HgTe3 (Im-3m) / r²SCAN+rVV10 / total spin moment: 0.00 μB per formula unit